r2SCAN shifted to the HSE06 gap run on bixbyite La2O3 finished: onset of direct absorption at 10 per μm = 5.67 eV, direct absorption at 589 nm = 0.00 per μm, efficiency of an ideal solar cell 0.5 μm thick by direct absorption = 0.0 %
r2SCAN+rVV10 shifted to the HSE06 gap run on Li6PbI8 [Fm-3m] finished: onset of direct absorption at 10 per μm = 4.15 eV, direct absorption at 589 nm = 0.00 per μm, efficiency of an ideal solar cell 0.5 μm thick by direct absorption = 0.0 %
r2SCAN+rVV10 shifted to the HSE06 gap run on Tl2CuAuCl6 [I4/mmm] finished: onset of direct absorption at 10 per μm = 0.63 eV, efficiency of an ideal solar cell 0.5 μm thick by direct absorption = 12.8 %
r2SCAN+U shifted to the HSE06 gap run on Cs2LiMoF6 [Fm-3m] finished: onset of direct absorption at 10 per μm = 7.54 eV, direct absorption at 589 nm = 0.00 per μm, efficiency of an ideal solar cell 0.5 μm thick by direct absorption = 0.0 %
r2SCAN+U shifted to the HSE06 gap run on Ra2ScUO6 [Fm-3m] finished: onset of direct absorption at 10 per μm = 5.42 eV, direct absorption at 589 nm = 0.00 per μm, efficiency of an ideal solar cell 0.5 μm thick by direct absorption = 0.0 %
r2SCAN+rVV10 shifted to the HSE06 gap run on antifluorite Rb2Se [Fm-3m] finished: onset of direct absorption at 10 per μm = 3.65 eV, direct absorption at 589 nm = 0.00 per μm, efficiency of an ideal solar cell 0.5 μm thick by direct absorption = 3.2 %
r2SCAN shifted to the HSE06 gap run on Li13P4N10Cl3 [Fm-3m] finished: onset of direct absorption at 10 per μm = 6.90 eV, direct absorption at 589 nm = 0.00 per μm, efficiency of an ideal solar cell 0.5 μm thick by direct absorption = 0.0 %
r2SCAN+rVV10 shifted to the HSE06 gap run on SrGe2S5 [Fd-3m] finished: onset of direct absorption at 10 per μm = 3.99 eV, direct absorption at 589 nm = 0.00 per μm, efficiency of an ideal solar cell 0.5 μm thick by direct absorption = 1.2 %
r2SCAN+U shifted to the HSE06 gap run on elpasolite-type (NH4)2NaFeF6 finished: onset of direct absorption at 10 per μm = 6.46 eV, direct absorption at 589 nm = 0.00 per μm, efficiency of an ideal solar cell 0.5 μm thick by direct absorption = 0.0 %
r2SCAN shifted to the HSE06 gap run on BaSnF6 [Fm-3m] finished: onset of direct absorption at 10 per μm = 8.95 eV, direct absorption at 589 nm = 0.00 per μm, efficiency of an ideal solar cell 0.5 μm thick by direct absorption = 0.0 %
r2SCAN shifted to the HSE06 gap run on Sr3Sc2Si3O12 [Ia-3d] finished: onset of direct absorption at 10 per μm = 6.96 eV, direct absorption at 589 nm = 0.00 per μm, efficiency of an ideal solar cell 0.5 μm thick by direct absorption = 0.0 %
r2SCAN+U shifted to the HSE06 gap run on Cs2CdNiF6 [Fm-3m] finished: onset of direct absorption at 10 per μm = 6.95 eV, direct absorption at 589 nm = 0.00 per μm, efficiency of an ideal solar cell 0.5 μm thick by direct absorption = 0.0 %
r2SCAN+rVV10 shifted to the HSE06 gap run on Fr2PdCl5 [P4/mmm] finished: onset of direct absorption at 10 per μm = 1.60 eV, efficiency of an ideal solar cell 0.5 μm thick by direct absorption = 29.9 %
r2SCAN+U shifted to the HSE06 gap run on orthorhombic ErVO3 (remark: 4f levels left out) finished: onset of direct absorption at 10 per μm = 3.26 eV, direct absorption at 589 nm = 0.00 per μm
r2SCAN shifted to the HSE06 gap run on KF [Pm-3m] finished: onset of direct absorption at 10 per μm = 9.77 eV, direct absorption at 589 nm = 0.00 per μm, efficiency of an ideal solar cell 0.5 μm thick by direct absorption = 0.0 %
r2SCAN+U shifted to the HSE06 gap run on EuCrGeO5 [Pbam] finished: onset of direct absorption at 10 per μm = 1.83 eV, direct absorption at 589 nm = 42 per μm, efficiency of an ideal solar cell 0.5 μm thick by direct absorption = 25.7 %